{"compound": "C4H7ClN2Na2O4S", "space_group": "Imma, #74", "system": "conduction electrons", "method": "r2SCAN+SOC", "Seebeck coefficient α for a doping density of 1e+18/cm³ at 900 K [μV/K]": -715, "Seebeck coefficient α for a doping density of 1e+19/cm³ at 900 K [μV/K]": -516, "Seebeck coefficient α for a doping density of 1e+20/cm³ at 900 K [μV/K]": -318, "Seebeck coefficient α for a doping density of 1e+21/cm³ at 900 K [μV/K]": -118}
{"compound": "NbGe", "space_group": "Pnma, #62", "method": "r²SCAN", "net magnetization [Bohr magnetons per atom]": 0.00}
{"compound": "clinoenstatite (MgSiO3)", "space_group": "P21/c", "system": "electrons", "method": "r2SCAN+SOC", "Seebeck coefficient α for a doping density of 1e+18/cm³ at 900 K [μV/K]": -531, "Seebeck coefficient α for a doping density of 1e+19/cm³ at 900 K [μV/K]": -335, "Seebeck coefficient α for a doping density of 1e+20/cm³ at 900 K [μV/K]": -153}
{"compound": "La3AuGa2", "space_group": "P4/mmm", "method": "r²SCAN", "imaginary part of the interband dielectric function at 0.5 eV": 40, "imaginary part of the interband dielectric function at 0.75 eV": 33, "imaginary part of the interband dielectric function at 1 eV": 42, "imaginary part of the interband dielectric function at 1.25 eV": 40, "imaginary part of the interband dielectric function at 1.5 eV": 37, "imaginary part of the interband dielectric function at 2 eV": 20}
{"compound": "V2O5·3H2O", "space_group": "P1, #1", "method": "r2SCAN+rVV10", "rigidity modulus [GPa]": 18, "Young's modulus [GPa]": 47}
{"compound": "CaYAgTe3", "space_group": "P21/m, #11", "method": "r2SCAN+rVV10", "K0 [GPa]": 41}
{"compound": "Sr2YCu2MnO7", "space_group": "Ima2, #46", "method": "r2SCAN+U", "dE_g/dP [meV/GPa]": -0.7, "theoretical band gap volume deformation potential [eV]": 0.08, "theoretical hydrostatic deformation potential of the lowest direct gap (dE/d ln V) [eV]": -1.40, "d ln M/d ln V": 0.13, "bulk modulus −V(∂P/∂V) [GPa]": 125}
{"compound": "L12 TiPt3", "system": "Pb substituting for Pt (PbPt), 1 out of 24", "method": "r2SCAN+SOC", "density of states within about 0.4 eV of the Fermi energy [states/eV per atom]": 0.885}
{"compound": "In2Al2PAs3", "space_group": "Cm, #8", "method": "r²SCAN", "ρ_calc [g cm⁻³]": 4.498, "mean nearest-neighbor separation [Å]": 2.488, "unit-cell parameter a [Å]": 15.35, "lattice parameter b [Å]": 4.113, "lattice parameter c [Å]": 7.121, "cell angle beta (conventional cell) [degrees]": 117.6}
{"compound": "Ca2Pt5Ga4", "space_group": "Fmmm, #69", "method": "r²SCAN", "rigidity modulus [GPa]": 52.9, "Young's modulus [GPa]": 138, "Poisson coefficient": 0.31, "ρ_calc [g cm⁻³]": 10.7, "bulk modulus −V(∂P/∂V) [GPa]": 117, "universal elastic anisotropy (AU)": 0.32}
{"compound": "Cu2Au4Zn5", "space_group": "P2/m", "method": "r²SCAN", "perceptual lightness L*": 85, "CIELAB a*": -1, "b* coordinate in CIELAB colour space": 2, "C*": 2}
{"compound": "ZrIrSi", "space_group": "P-62m, #189", "method": "r²SCAN", "rigidity modulus [GPa]": 118, "Young's modulus [GPa]": 300, "Poisson coefficient": 0.27, "ρ_calc [g cm⁻³]": 10.8, "bulk modulus −V(∂P/∂V) [GPa]": 221, "universal elastic anisotropy (AU)": 0.02}
{"compound": "Cd2Hg2ZnS5", "space_group": "R3m, #160", "system": "+1.5% biaxial strain parallel to (0001), zero out-of-plane strain", "method": "r²SCAN", "softest optical mode frequency at q = 0 (negative if unstable) [1/cm]": 20.80}
{"compound": "(NH4)2PuCl6", "space_group": "Fm-3m, #225", "method": "HSE06", "theoretical band gap [eV]": 3.05}
{"compound": "Ba2ScWO6", "space_group": "R-3m, #166", "method": "r2SCAN+U", "W-site μ_spin magnitude (incl. SOC) [μB]": 0.40}
{"compound": "Sr2SbNO3", "space_group": "Cmcm, #63", "method": "PBEsol", "formation energy [eV per atom]": -1.87}
{"compound": "TlPuO3(SeO3)", "space_group": "P1", "method": "r²SCAN", "energy above the convex hull [meV/atom]": 154, "cohesive energy of the solid [eV per atom]": 4.32, "ρ_calc [g cm⁻³]": 6.17, "SOC-corrected formation energy [eV per atom]": -1.580}
{"compound": "PaU4O10", "space_group": "I4/m, #87", "method": "r2SCAN+U", "mean Pa Bader volume [Å^3]": 15.2, "mean U Bader volume [Å^3]": 16.5, "mean O Bader volume [Å^3]": 12.5}
{"compound": "Al2SbAs", "space_group": "P-4m2, #115", "system": "Al vacancy (VAl)", "method": "r2SCAN+rVV10 with HSE06 band edges", "remark": "further charges may be stable", "zero-phonon line for electron capture in charge state 0 [eV]": 0.97, "lattice relaxation energy for electron capture by the 0 charge state [eV]": 0.26, "average vibrational quantum for electron capture by a centre of charge 0 [meV]": 24, "lower limit of the Huang-Rhys parameter for electron capture at q = 0": 10.7, "classical nonradiative multiphonon (NMP) barrier for electron capture in charge state 0 [eV]": 0.49, "vertical emission energy for radiative electron capture by the 0 state [eV]": 0.71}
{"compound": "SrAl2Se4", "space_group": "Cccm", "system": "at 600 K", "method": "r2SCAN+rVV10", "phononic part of the thermal conductivity [W/m-K]": 1.4, "monoisotopic lattice thermal conductivity [W/m-K]": 1.4, "lattice thermal conductivity of a polycrystal with 100 nm grains [W/m-K]": 1.1, "thermal diffusivity α (lattice only) [mm²/s]": 0.90, "heat capacity at constant volume (Cv) [MJ/(m³ K)]": 1.53, "heat-capacity-weighted mean anharmonic linewidth relative to frequency (%)": 3.0}
{"compound": "C11H14N2O2", "space_group": "C2/c, #15", "method": "r2SCAN+rVV10", "volume [Å^3/atom]": 8.5}
{"compound": "Ti2V3C4", "space_group": "C2/m, #12", "system": "P = 8 GPa", "method": "r²SCAN", "volume [Å^3/atom]": 9.9}
{"compound": "Mn2Ge(11-20) slab", "space_group": "P63/mmc, #194", "system": "Mn2Ge-terminated, with Mn2Ge beneath", "method": "r²SCAN", "E_surf [J m⁻²]": 1.09}
{"compound": "Mn3GeN", "space_group": "Pm-3m, #221", "method": "r²SCAN", "electric field gradient (EFG) Vzz at manganese nuclei [×10²¹ V/m²]": -8.32, "EFG asymmetry (Mn)": 0.12, "Mn quadrupolar coupling magnitude [MHz]": 66.4, "highest Mn NQR frequency [MHz]": 19.9, "electric field gradient (EFG) Vzz at germanium nuclei [×10²¹ V/m²]": 5.36, "EFG asymmetry (Ge)": 0.00}
{"compound": "Mg2IrB6", "space_group": "Pbam", "method": "r²SCAN", "reflectivity (450 nm) [%]": 39, "reflectivity (550 nm) [%]": 43, "reflectivity (633 nm) [%]": 40, "reflectivity (650 nm) [%]": 40}
{"compound": "Hg3BeSe4", "space_group": "I-42m, #121", "method": "r²SCAN", "ρ_calc [g cm⁻³]": 7.47, "ΔE vs. competing phases [meV/atom]": 29, "cohesive energy of the solid [eV per atom]": 2.31}
{"compound": "Sr2GeSe4(010)/K2S(110)", "method": "r2SCAN+rVV10 with HSE06 band edges", "valence band discontinuity ΔEv (positive if higher in Sr2GeSe4) [eV]": -0.578, "conduction band discontinuity ΔEc (positive if higher in Sr2GeSe4) [eV]": -1.30}
{"compound": "Ca2PtSnO6", "space_group": "P21/c", "system": "holes", "method": "HSE06+SOC", "Seebeck coefficient α for a doping density of 1e+18/cm³ at 900 K [μV/K]": 740, "Seebeck coefficient α for a doping density of 1e+19/cm³ at 900 K [μV/K]": 541, "Seebeck coefficient α for a doping density of 1e+20/cm³ at 900 K [μV/K]": 345, "Seebeck coefficient α for a doping density of 1e+21/cm³ at 900 K [μV/K]": 158}
{"compound": "MgZnO2", "space_group": "Pmc21, #26", "system": "conduction electrons", "method": "HSE06+SOC", "maximum power factor divided by relaxation time at room temperature [×10¹⁰ W/(m K² s)]": 2.3, "maximum power factor divided by relaxation time at 600 K [×10¹⁰ W/(m K² s)]": 6.5, "maximum power factor divided by relaxation time at 900 K [×10¹⁰ W/(m K² s)]": 12}
{"compound": "Sb(SeO3)F", "space_group": "P21/m", "method": "r2SCAN and r2SCAN+rVV10", "remark": "has imaginary modes", "optical dielectric constant": 3.65, "index of refraction (n)": 1.91, "birefringence δ": 0.341, "below-gap reflectance": 0.098, "optical polarizability [Å³ per formula unit]": 10.9, "maximum polar-mode LO frequency ωLO [1/cm]": 860}
{"compound": "Pm-3m TmMg(111) on Cmce Ba5Sb4(201)", "method": "r2SCAN+rVV10", "shortest nearest-neighbor distance across the interface [Å]": 3.01, "interface dipole Δ [eV]": 0.08}
{"compound": "KHfS2F", "space_group": "P21/m, #11", "system": "Pm substituting for K (PmK), at the chemical potential limit most favorable to the defect", "method": "r2SCAN with HSE06 band edges", "remark": "further charges may be stable", "formation energy at the VBM for charge state +2 [eV]": -3.06}